Simulation summary

When Mg₅Al₆O₁₄ (#2) (temperature: 300) is calculated with Boltzmann equation in r2SCAN, the mean relative spectral width of the phonon modes at 300 K from Boltzmann transport theory at the r²SCAN level is 0.93 % and the coherence fraction κC/(κP + κC) at 300 K from r2SCAN BTE calculations is 7.27 %.